Computed values

Task: estimate the r²SCAN+D3(BJ) result for CsRbK2Zn2O4 [Amm2].
Answer: cell volume 444.7 Å³ and number of formula units Z 2

Task: estimate the rev-vdW-DF2 result for BiSb₇O₄S₈ [I4mm].
Answer: cell volume 810.2 Å³ and number of atoms in the cell 40

Task: estimate the HSE06 result for SrZrSbAsO₈ [Cm].
Answer: cell volume (24 atoms) 382.1 Å³

Task: estimate the r²SCAN result for Ni8Al [I4/mmm].
Answer: cell volume 192.6 Å³, number of atoms in the cell 18 and volume per atom 10.70 Å³

Task: estimate the r²SCAN result for LaSbTe [Pnma].
Answer: cell volume 383.3 Å³ and number of formula units Z 4

Task: estimate the r²SCAN result for Rb₂LiHgF₆ [Fm-3m].
Answer: cell volume 606.8 Å³ and number of formula units Z 4

Task: estimate the GGA-PBE result for ZnSiP2 [P3m1].
Answer: cell volume (Z = 1) 78.99 Å³

Task: estimate the GGA-PBEsol result for Li2CaOS [P4/mmm].
Answer: cell volume (Z = 1) 71.17 Å³